First-principles data

When ScSn3 in Cmcm is calculated with r2SCAN meta-GGA, the unscreened Drude plasma energy is 4.70 eV, the lowest of the three principal unscreened plasma energies is 3.47 eV, the energy of the lowest plasmon mode is 14.22 eV, the localised surface plasmon Q factor (−ε1/ε2) for 633 nm light is 0.41, the αs (opaque sample) is 31 % and the T_vis of a 10 nm film is 17 %.

When PdPt2As in Cmcm is calculated with r2SCAN meta-GGA, the unscreened Drude plasma energy is 4.85 eV, the lowest of the three principal unscreened plasma energies is 4.16 eV, the energy of the lowest plasmon mode is 14.92 eV, the localised surface plasmon Q factor (−ε1/ε2) for 633 nm light is 0.10, the αs (opaque sample) is 41 % and the T_vis of a 10 nm film is 22 %.

We ran r2SCAN meta-GGA on CaLa in P-3m1 and found that its unscreened Drude plasma energy is 2.41 eV, its lowest of the three principal unscreened plasma energies is 2.16 eV, its energy of the lowest plasmon mode is 8.37 eV, its localised surface plasmon Q factor (−ε1/ε2) for 633 nm light is 0.46, its αs (opaque sample) is 38 % and its T_vis of a 10 nm film is 31 %.

We ran r2SCAN meta-GGA on Zr3TiIn in Cmcm and found that its unscreened Drude plasma energy is 2.64 eV, its lowest of the three principal unscreened plasma energies is 1.90 eV, its energy of the lowest plasmon mode is 15.76 eV, its localised surface plasmon Q factor (−ε1/ε2) for 633 nm light is 0.18, its αs (opaque sample) is 39 % and its T_vis of a 10 nm film is 22 %.

When La3Ag2Ga7 in R-3m is calculated with r2SCAN meta-GGA, the unscreened Drude plasma energy is 3.58 eV, the lowest of the three principal unscreened plasma energies is 3.16 eV, the energy of the lowest plasmon mode is 12.79 eV, the localised surface plasmon Q factor (−ε1/ε2) for 633 nm light is 0.11, the αs (opaque sample) is 37 % and the T_vis of a 10 nm film is 14 %.

We ran r2SCAN meta-GGA on FePd3 in I4/mmm and found that its unscreened Drude plasma energy is 5.04 eV, its lowest of the three principal unscreened plasma energies is 4.96 eV, its localised surface plasmon Q factor (−ε1/ε2) for 633 nm light is 0.32, its αs (opaque sample) is 32 %, its T_vis of a 10 nm film is 15 % and its spectral extent of optical hyperbolicity is 0.00 eV.

We ran r2SCAN meta-GGA on BaRhIn3 in Cmmm and found that its unscreened Drude plasma energy is 3.43 eV, its lowest of the three principal unscreened plasma energies is 3.11 eV, its energy of the lowest plasmon mode is 11.33 eV, its localised surface plasmon Q factor (−ε1/ε2) for 633 nm light is 0.17, its αs (opaque sample) is 43 % and its T_vis of a 10 nm film is 32 %.

When Y2Cu in Pnma is calculated with r2SCAN meta-GGA, the unscreened Drude plasma energy is 2.29 eV, the lowest of the three principal unscreened plasma energies is 1.92 eV, the energy of the lowest plasmon mode is 6.69 eV, the localised surface plasmon Q factor (−ε1/ε2) for 633 nm light is 0.18, the αs (opaque sample) is 46 % and the T_vis of a 10 nm film is 30 %.

When KBaHg4 in Imm2 is calculated with r2SCAN meta-GGA, the unscreened Drude plasma energy is 3.10 eV, the lowest of the three principal unscreened plasma energies is 2.92 eV, the energy of the lowest plasmon mode is 6.52 eV, the αs (opaque sample) is 46 %, the T_vis of a 10 nm film is 34 % and the spectral extent of optical hyperbolicity is 0.00 eV.

We ran r2SCAN meta-GGA on Hf2ZrTaN4 in P2/m and found that its unscreened Drude plasma energy is 7.82 eV, its lowest of the three principal unscreened plasma energies is 6.78 eV, its energy of the lowest plasmon mode is 3.78 eV, its width of the transparent window on the high-energy side of the plasmon is 0.00 eV, its localised surface plasmon Q factor (−ε1/ε2) for 633 nm light is 3.5 and its αs (opaque sample) is 13 %.

When V3WMo8 in Immm is calculated with r2SCAN meta-GGA, the unscreened Drude plasma energy is 7.00 eV, the lowest of the three principal unscreened plasma energies is 6.87 eV, the energy of the lowest plasmon mode is 11.10 eV, the αs (opaque sample) is 34 %, the T_vis of a 10 nm film is 15 % and the spectral extent of optical hyperbolicity is 0.00 eV.

We ran r2SCAN meta-GGA on PtGe in P63/mmc and found that its unscreened Drude plasma energy is 7.52 eV, its lowest of the three principal unscreened plasma energies is 6.56 eV, its energy of the lowest plasmon mode is 17.76 eV, its localised surface plasmon Q factor (−ε1/ε2) for 633 nm light is 0.60, its αs (opaque sample) is 33 % and its T_vis of a 10 nm film is 28 %.

We ran r2SCAN meta-GGA on Hf4WZn3 in P4/mmm and found that its unscreened Drude plasma energy is 3.37 eV, its lowest of the three principal unscreened plasma energies is 2.09 eV, its energy of the lowest plasmon mode is 16.88 eV, its αs (opaque sample) is 46 %, its T_vis of a 10 nm film is 23 % and its spectral extent of optical hyperbolicity is 0.00 eV.

When LaNiRhGaP in P4/nmm is calculated with r2SCAN meta-GGA, the unscreened Drude plasma energy is 4.51 eV, the lowest of the three principal unscreened plasma energies is 3.93 eV, the energy of the lowest plasmon mode is 14.45 eV, the localised surface plasmon Q factor (−ε1/ε2) for 633 nm light is 0.08, the αs (opaque sample) is 44 % and the T_vis of a 10 nm film is 29 %.

When LaPtAuIn2 in P4/nmm is calculated with r2SCAN meta-GGA, the unscreened Drude plasma energy is 4.53 eV, the lowest of the three principal unscreened plasma energies is 2.92 eV, the energy of the lowest plasmon mode is 10.90 eV, the localised surface plasmon Q factor (−ε1/ε2) for 633 nm light is 0.39, the αs (opaque sample) is 38 % and the T_vis of a 10 nm film is 36 %.

We ran r2SCAN meta-GGA on CrMn2B4 in Immm and found that its unscreened Drude plasma energy is 3.97 eV, its lowest of the three principal unscreened plasma energies is 3.48 eV, its αs (opaque sample) is 45 %, its T_vis of a 10 nm film is 22 %, its spectral extent of optical hyperbolicity is 0.00 eV and its average interband ε₂ between 800 and 2500 nm is 30.